Simulation summary

LiAlSi2O6 (C2/c); r²SCAN+rVV10; cohesive energy (E<sub>c</sub>) 6.29 eV atom⁻¹